Simulation summary

Crystal & Functional & Result \\
\hline
rhombohedral CaCN2(01-12) covered by hexagonal Co(0001) & r2SCAN+rVV10 & shortest distance across 2.12 Å; interface dipole 2.12 eV \\
orthorhombic YF3(010) covered by hexagonal TaB2(10-11) & r2SCAN+rVV10 & shortest distance across 2.29 Å; interface dipole 1.18 eV \\
tetragonal MgSiAs2(101) covered by tetragonal AgGaS2(101), lattice match 2 & r2SCAN+rVV10 & shortest distance across 2.40 Å \\
wurtz-stannite AgCd2GaS4(100) covered by trigonal Ta2C(10-10) & r2SCAN+rVV10 & shortest distance across 2.13 Å; interface dipole -0.90 eV \\
cubic BeS(110) covered by tetragonal Ti5Se4(100) & r2SCAN+rVV10 & shortest distance across 2.25 Å; interface dipole -0.209 eV \\
cubic LiCl(100) covered by tetragonal WSi2(001) & r2SCAN+rVV10 & shortest distance across 2.89 Å; interface dipole 0.59 eV \\
cubic In2O3(100) covered by cubic YN(100) & r2SCAN+rVV10 & shortest distance across 2.10 Å \\
tetragonal SnF4(001) covered by cubic FeCo(110) & r2SCAN+rVV10 & shortest distance across 1.99 Å; interface dipole -2.38 eV \\
F-43m CdS(100) on F-43m GaAs(100), fit 2 & r2SCAN+rVV10 & shortest distance across 2.40 Å \\
rhombohedral AgScO2(01-12) covered by cubic BP(100) & r2SCAN+rVV10 & shortest distance across 1.38 Å; interface dipole 1.62 eV \\
P-3m1 PtSe2(0001) on P21/c La2SiO5(10-1) & r2SCAN+rVV10 & shortest distance across 2.90 Å; interface dipole 0.156 eV \\
cubic ZnGa2O4(100) covered by tetragonal ZrO2(001) & r2SCAN+rVV10 & shortest distance across 1.82 Å \\
hexagonal ZnO(11-20) covered by cubic YB6(111) & r2SCAN+rVV10 & shortest distance across 1.50 Å; interface dipole -0.513 eV \\
cubic BaO(100) covered by hexagonal Nb2GaC(0001) & r2SCAN+rVV10 & shortest distance across 2.06 Å; interface dipole 3.92 eV \\
orthorhombic Sr2Si(100) covered by orthorhombic W2C(010) & r2SCAN+rVV10 & shortest distance across 2.15 Å; interface dipole 2.54 eV \\
Fm-3m Ag(110) on I-42d CuGaTe2(110) & r2SCAN+rVV10 & shortest distance across 2.48 Å; interface dipole -0.424 eV \\